compound, symmetry, functional, result
Ca3Ir4Sn4, "I-43m, #217", r2SCAN meta-GGA, occupation n_5d per Ir atom 8.3; band center ε_5d − EF of occupied Ir states -2.73 eV; occupation n_5s per Sn atom 1.5; band center ε_5s − EF of occupied Sn states -7.94 eV; occupation n_5p per Sn atom 3.1; band center ε_5p − EF of occupied Sn states -3.14 eV
Y2PdAgGa4, "Amm2, #38", r2SCAN meta-GGA, occupation n_4d per Y atom 2.1; band center ε_4d − EF of occupied Y states -2.52 eV; occupation n_4d per Pd atom 9.2; band center ε_4d − EF of occupied Pd states -3.49 eV; occupation n_4d per Ag atom 9.6; band center ε_4d − EF of occupied Ag states -5.72 eV
BaCaLa2Co, "P4/mmm, #123", r2SCAN meta-GGA, occupation n_5p per Ba atom 5.9; band center ε_5p − EF of occupied Ba states -14.37 eV; occupation n_5d per La atom 2.5; band center ε_5d − EF of occupied La states -1.25 eV; occupation n_4f per La atom 0.2; band center ε_4f − EF of occupied La states -1.11 eV
La4Pd2N, C2/m, r2SCAN meta-GGA, occupation n_2p per N atom 3.9; band center ε_2p − EF of occupied N states -3.00 eV
CaZn3O4, Cm, r2SCAN meta-GGA, occupation n_3d per Zn atom 9.9; Zn 3d-band center vs. VBM (occupied states) -4.37 eV; occupation n_2p per O atom 5.4; O 2p-band center vs. VBM (occupied states) -2.17 eV
ScNi3Al9, "R32, #155", r2SCAN meta-GGA, occupation n_3d per Sc atom 2.0; band center ε_3d − EF of occupied Sc states -1.91 eV; occupation n_3d per Ni atom 8.9; band center ε_3d − EF of occupied Ni states -2.68 eV; occupation n_3p per Al atom 2.2; band center ε_3p − EF of occupied Al states -3.68 eV
La4Rh6O19, "I23, #197", r2SCAN meta-GGA, occupation n_2p per O atom 4.8; band center ε_2p − EF of occupied O states -3.38 eV
La2Au3Al5, "Ibam, #72", r2SCAN meta-GGA, occupation n_5d per La atom 2.3; band center ε_5d − EF of occupied La states -2.18 eV; occupation n_4f per La atom 0.1; band center ε_4f − EF of occupied La states -1.83 eV; occupation n_5d per Au atom 9.5; band center ε_5d − EF of occupied Au states -5.49 eV